DFT-PBEsol run on FeRh4AgGa2 (P4/mmm) finished: total magnetic moment = 4.50 μB per formula unit
DFT-r2SCAN run on NaNi5F12 (No. 65) (remark: another spin order may be lower) finished: total magnetic moment = 11.00 μB per formula unit
DFT-r2SCAN run on Ba3Zr2Os2O12 (No. 224) finished: total magnetic moment = 0.00 μB per formula unit
DFT-PBEsol run on Sr3FeIrO6 (No. 167) (remark: another spin order may be lower) finished: total magnetic moment = 5.00 μB per formula unit
DFT-r2SCAN run on SrNi2B2 (C2/c) finished: total magnetic moment = 0.00 μB per formula unit
DFT-r2SCAN run on Ru2CoNi (Pmmm) (remark: doubtful; another spin order may be lower) finished: total magnetic moment = 2.03 μB per formula unit
DFT-r2SCAN run on NiAuAg2 (No. 160) (remark: another spin order may be lower) finished: total magnetic moment = 0.83 μB per formula unit
DFT-r2SCAN run on Rb2CdO2 (No. 60) finished: total magnetic moment = 0.00 μB per formula unit
r²SCAN+U run on NiAlCrGeO6 (No. 146) finished: total magnetic moment = 1.0 μB per formula unit
r²SCAN+rVV10 run on Fe3Co3Pd4 (No. 156) (remark: another spin order may be lower) finished: total magnetic moment = 15.84 μB per formula unit
r²SCAN+U run on Sr3YCr2O8 (No. 1) finished: total magnetic moment = 0.00 μB per formula unit
DFT-PBE run on HfMo4Si3 (No. 12) finished: total magnetic moment = 0.00 μB per formula unit
DFT-PBEsol run on Mn2In (No. 63) (remark: not the ground state) finished: total magnetic moment = 5.84 μB per formula unit
rev-vdW-DF2 run on MnGeO3 (No. 61) (remark: in its own antiferromagnetic order) finished: total magnetic moment = 0.00 μB per formula unit
PBE+U run on Cr2SnO5 (No. 36) (remark: another spin order may be lower) finished: total magnetic moment = 6.0 μB per formula unit
r²SCAN+rVV10 run on BeNbBr6 (No. 1) finished: total magnetic moment = 0.00 μB per formula unit